Calculated properties

Compound	Symmetry	Theory	Remark	Direct-transition absorption onset at α = 1 × 10⁴ cm⁻¹ [eV]	Theoretical offset of the absorption onset above the band gap [eV]	Direct-transition absorption onset at α = 10 × 10⁴ cm⁻¹ [eV]	Absorption coefficient at 589 nm from direct transitions [per μm]	Ideal solar cell efficiency η (thickness L = 0.5 μm, direct absorption) [%]
AgSiF5	C2/c	r2SCAN shifted to the HSE06 gap	-	6.16	0.87	9.03	0.00	0.0
Tl2HoInI6	R3	r2SCAN+rVV10 shifted to the HSE06 gap	4f levels left out	3.28	0.15	3.39	0.00	2.3
Mg2VO2(BO3)	Pbam	r2SCAN+U shifted to the HSE06 gap	-	2.96	0.21	2.99	0.00	4.4
ordered Sr₀.₅Ca₀.₅ZnF₄	I-4	r2SCAN shifted to the HSE06 gap	-	7.78	0.19	8.54	0.00	0.0
Sr₃SeS₂	Immm	r2SCAN+rVV10 shifted to the HSE06 gap	-	3.76	0.52	3.97	0.00	0.4
BaCu₂V₂O₈	I-42d	r2SCAN shifted to the HSE06 gap	-	3.62	0.01	4.01	0.00	0.8
Na₂Mg(H₂P₂O₇)₂·4H₂O	P2₁/m	r2SCAN+rVV10 shifted to the HSE06 gap	-	7.92	0.58	9.34	0.00	0.0
PbZr(PO4)2	C2/m	r2SCAN shifted to the HSE06 gap	-	5.89	0.16	6.17	0.00	0.0
BaPbF₄	P4/mmm	r2SCAN shifted to the HSE06 gap	-	6.40	1.09	6.79	0.00	0.0
Tl₂MnCl₃F	Immm	r2SCAN+U+rVV10 shifted to the HSE06 gap	-	3.73	0.30	4.73	0.00	0.8
CuZnCl₄	P-1	r2SCAN+rVV10 shifted to the HSE06 gap	-	3.09	0.13	3.32	0.00	3.6
C₁₁H₁₇ClPd	P-1	r2SCAN+rVV10 shifted to the HSE06 gap	-	4.28	0.03	4.30	0.00	0.0